First-principles data

Task: estimate the r2SCAN result for trigonal lithium protactinium copper phosphide LiPaCu2P2 [P-3m1].
Answer: unit cell volume (Z = 1) 91.32 Å³

Task: estimate the r2SCAN result for monoclinic titanium vanadium boride TiVB6 [Cm].
Answer: conventional cell volume (16 atoms) 129.1 Å³

Task: estimate the PBEsol result for tetragonal magnesium zinc oxide MgZnO2 [P-4m2].
Answer: cell volume V 47.28 Å³ and number of formula units Z 1

Q: What does r2SCAN+rVV10 give for monoclinic CuAl5Po8 [C2]?
A: The unit-cell volume is 922.6 Å³ and the number of atoms in the cell is 28.

Task: estimate the GFN1-xTB (tight binding) result for cubic intermetallic Cu7Sn [Fm-3m].
Answer: volume of the conventional unit cell 448.1 Å³ and number of atoms in the cell 32

Task: estimate the PBE result for orthorhombic intermetallic Li2YNiAl2 [Cmcm].
Answer: unit cell volume 457.0 Å³, number of atoms in the cell 24 and volume per atom 19.04 Å³

Q: What does r2SCAN give for SrPdPb [Pnma]?
A: The unit cell volume (12 atoms) is 312.6 Å³.

Q: What does r2SCAN+rVV10 give for monoclinic thallium hafnium oxide Tl2HfO3 [P21]?
A: The volume of the unit cell (Z = 2) is 239.3 Å³.

Task: estimate the r2SCAN result for orthorhombic intermetallic Fe14CoZn [Cmmm].
Answer: unit cell volume 375.7 Å³ and number of atoms in the cell 32

Task: estimate the r2SCAN+rVV10 result for tetragonal intermetallic RuGaAl [P4/mmm].
Answer: cell volume 82.14 Å³ and number of atoms in the cell 6

Task: estimate the PBE result for trigonal HgGeNAs [P3m1].
Answer: volume of the unit cell 82.77 Å³ and number of formula units Z 1

Task: estimate the r2SCAN result for Sc6NpO12 [R-3].
Answer: unit cell volume (hexagonal axes, Z = 3) 673.7 Å³

Q: What does MACE-MPA-0 (machine-learned potential) give for orthorhombic titanium niobium silicide TiNbSi4 [Amm2]?
A: The unit cell volume (12 atoms) is 175.3 Å³.

Q: What does PBE give for orthorhombic indium gallium telluride In2GaTe3 [Immm]?
A: The cell volume V is 351.5 Å³ and the number of formula units Z is 2.

Q: What does PBEsol give for cubic RbMnF3?
A: The volume of the conventional unit cell is 75.38 Å³ and the number of atoms in the cell is 5.

Q: What does PBEsol give for trigonal cadmium zinc sulfide CdZnS2 [P3m1]?
A: The volume of the conventional unit cell (8 atoms) is 174.6 Å³ and the volume per atom is 21.82 Å³.